Simulation summary

crystal, symmetry, case, measured, theory, remark, result
CaMg2Al2N4, Cm, at 600 K, -, r2SCAN meta-GGA, -, frequency at which the normalised accumulated lattice thermal conductivity for 100 nm crystallites reaches 50% 141 cm-1; frequency at which the normalised accumulated lattice thermal conductivity for 100 nm crystallites reaches 90% 435 cm-1
lead niobium sulfide (PbNb3S6), P63/mcm, -, -, r2SCAN meta-GGA, -, mean Bader atomic volume of lead 27.3 Å^3; mean Bader atomic volume of niobium 13.1 Å^3; mean Bader atomic volume of sulfur 25.0 Å^3
Li3YP2, P-3m1, -, -, r2SCAN+rVV10, -, ρ_calc 2.97 g/cm3; signed distance to the hull of all other phases (positive above) -7 meV/atom; cohesive energy 3.88 eV/atom
Ru-Ir compound RuIr5, Cmmm, "biaxial ε∥ = +2%, (001) plane", -, GGA-PBEsol, -, atomic volume 14.3 Å3/atom
Cs4PbGe3Cl12, Im-3m, -, -, r2SCAN + SOC, -, r²SCAN bandgap including SOC 0.75 eV
lithium cobalt tin oxide (Li2CoSnO4), P2/m, -, -, r2SCAN+U shifted to the HSE06 gap, -, "E_onset (direct absorption, α = 1/μm) 4.55 eV; calculated optical absorption onset relative to Eg 1.11 eV; E_onset (direct absorption, α = 10/μm) 5.34 eV; direct contribution to the absorption coefficient at 589 nm 0.00 per μm; ideal solar conversion efficiency of a 0.5 micron thick PV cell without phonon-assisted absorption 0.0 %"
amorphous Fe73Ni14P13, -, -, -, r2SCAN meta-GGA, a learned potential made the glass, volumetric mass density 7.456 g/cm3; mean coordination number 12.42; bond length (mean) 2.565 Å; formation energy E_f -0.057 eV/atom
Tl2HfCl2Br4, C2/m, -, -, r2SCAN meta-GGA, -, average Tl-site bond length (5 nearest neighbors) 3.431 Å
nickel palladium selenide (NiPd2Se6), C2/m, -, -, r2SCAN+rVV10, -, DOS(EF) 0.27 per eV per atom
PuCoSb, F-43m, -, -, r2SCAN meta-GGA, -, magnetic moment per atom 1.33 μ_B/atom
ordered Mg0.5Zn0.5F2, Pnc2, -, -, r2SCAN meta-GGA, -, calculated energy gap of the non-polar reference 5.70 eV
sodium metabismuthate, Pnma, -, NaBiO3 (R-3): band gap = 2.6 eV, DD-r2SCANH with spin-orbit coupling, -, calculated band gap 1.89 eV
Li2ZnSnSe2S2, P21, -, -, r2SCAN meta-GGA, -, magnetic moment per atom 0.00 μ_B/atom
yttrium indium nitride (YInN2), Pmma, -, -, Boltzmann equation in the hybrid HSE06, -, "wave-like tunneling fraction of κL at 300 K from the Boltzmann transport equation with HSE06 1.00 %; lattice thermal conductivity anisotropy ratio κ_max/κ_min at 300 K (BTE, HSE06) 2.06; HSE06-BTE phonon thermal conductivity at 300 K, minimised over all directions 11.88 W/(m K); mean frequency-normalised phonon linewidth at 300 K from HSE06 Boltzmann transport 2.40 %; average lattice thermal conductivity at 300 K (HSE06) 17.3 W/(m K)"
Na3Cr3GeO8, R-3m, -, -, r2SCAN+U, -, magnetic moment per atom 0.00 μ_B/atom
Rb2K3NaBr6, C2/m, -, -, r2SCAN+rVV10, -, rubidium electric field gradient (Vzz) 0.78 ×10²¹ V/m²; EFG asymmetry parameter η at the Rb site 0.07; Rb NQCC (absolute value) 2.50 MHz; highest-frequency Rb NQR line 1.25 MHz; sodium electric field gradient (Vzz) -0.146 ×10²¹ V/m²; EFG asymmetry parameter η at the Na site 0.42
Ba2Ru2P2N, C2/m, -, -, r2SCAN meta-GGA, -, Ru NQCC (absolute value) 25.0 MHz; highest-frequency Ru NQR line 7.14 MHz; phosphorus electric field gradient (Vzz) -2.99 ×10²¹ V/m²; EFG asymmetry parameter η at the P site 0.32; nitrogen electric field gradient (Vzz) 1.67 ×10²¹ V/m²; EFG asymmetry parameter η at the N site 0.53
strontium yttrium aluminum sulfide (Sr2YAlS5), Cmc21, temperature: 300 K, -, r2SCAN meta-GGA, -, median speed of the phonons responsible for heat conduction along the easiest heat-flow direction 1.8 km s⁻¹; median relaxation time of heat-carrying phonons along the highest-κ direction 4.9 ps
VMo2Cr, P4/mmm, -, -, r2SCAN meta-GGA, -, V 3d contribution to N(EF) in states per eV per V atom 0.45; Mo 4d contribution to N(EF) in states per eV per Mo atom 0.30; Cr 3d contribution to N(EF) in states per eV per Cr atom 0.54
LaMgNiFeO6, Pc, -, -, r2SCAN+U, -, DOS(EF) 0.016 per eV per atom
Ti3InB, Pm-3m, -, -, r2SCAN meta-GGA, -, reflectance at a wavelength of 450 nm 54 %; reflectance at a wavelength of 550 nm 59 %; reflectance at a wavelength of 633 nm 52 %; reflectance at a wavelength of 650 nm 52 %
ordered Mg0.2Zn0.8S, P3m1, -, -, r2SCAN meta-GGA, signs depend on the cell's orientation, piezoelectric tensor component e15 0.16 C/m2; piezoelectric tensor component e22 0.05 C/m2; piezoelectric tensor component e31 0.16 C/m2; piezoelectric tensor component e33 -0.24 C/m2
luzonite-type In0.25Ga0.75P, -, C atom occupying a P lattice site, -, r2SCAN with HSE06 band edges, -, (-/0) CTL above the VBM 0.06 eV; (-/0) CTL below the CBM 1.99 eV
Ga2BPAs2, Imm2, "biaxial ε∥ = +1%, (001) plane", -, HSE06 hybrid DFT, -, conduction-band effective mass 0.30 m_0